formula; space group; method; result
rock-salt MgSe; Fm-3m; PBEsol; "volume of the unit cell 161.7 Å³; number of formula units Z 4"
LiNbO3-type zinc metagermanate; -; PBEsol; "unit cell volume (hexagonal axes) 286.6 Å³; number of formula units Z 6"
Mn2HgSi; P4/mmm; PBE; cell volume (Z = 1) 56.99 Å³
SrMgTe4; P21/c, monoclinic; PET-OMAD-S (machine-learned potential); "unit cell volume 396.7 Å³; number of formula units Z 2"
Sc4GaTe3; P2/c, monoclinic; r2SCAN+rVV10; "unit cell volume (16 atoms) 389.8 Å³; volume per atom 24.36 Å³"
RhIn2; Pnma, orthorhombic; r2SCAN+D3(BJ)-ATM; "unit cell volume (12 atoms) 232.5 Å³; volume per atom 19.37 Å³"
RhIrPt; P4/nmm, tetragonal; r²SCAN; unit cell volume (Z = 2) 86.40 Å³
Rb4AuBr3; Cmmm, orthorhombic; r²SCAN; unit cell volume (16 atoms) 667.7 Å³
CaInI4; C2/m, monoclinic; r2SCAN+rVV10; volume of the unit cell (12 atoms) 468.0 Å³
Zr8CuRuRh2; I4/mmm, tetragonal; r2SCAN+SOC; "unit cell volume 461.7 Å³; number of atoms in the cell 24"
hafnium silicate (HfSiO4); P21, monoclinic; MACE-MPA-0 (machine-learned potential); "unit cell volume 281.1 Å³; number of formula units Z 2"
Al2SSe2; Imm2; r²SCAN; "unit-cell volume (10 atoms) 243.8 Å³; volume per atom 24.38 Å³"